DFT results

compound  space group  theory  result
Ba5In  P4/mmm, No. 123  DFT-r2SCAN  volume of the conventional unit cell (Z = 1) 344.2 Å³; volume per atom 57.36 Å³
CoZr15O32  P1, No. 1  DFT-r2SCAN  volume of the conventional unit cell 537.6 Å³; number of atoms in the cell 48
RaPtS2  Cmcm, No. 63  r²SCAN+U  volume of the conventional unit cell (Z = 4) 440.0 Å³
Tl2ZnBr4  P21/m, No. 11  r²SCAN+rVV10  volume of the conventional unit cell (Z = 2) 443.1 Å³
W2NbSi6  Fmmm, No. 69  SevenNet-0 (machine-learned potential)  volume of the conventional unit cell 510.2 Å³; number of formula units Z 4; volume per atom 14.17 Å³
Ca4PtCu3  Pmm2, No. 25  DFT-r2SCAN  volume of the conventional unit cell (Z = 1) 187.2 Å³; volume per atom 23.40 Å³
TiRu2PtAl2  Cmmm, No. 65  vdW-DF3-opt2  volume of the conventional unit cell 168.4 Å³; number of atoms in the cell 12
InAg2Sb  Pmm2, No. 25  DFT (LDA)  volume of the conventional unit cell 81.74 Å³; number of atoms in the cell 4; volume per atom 20.43 Å³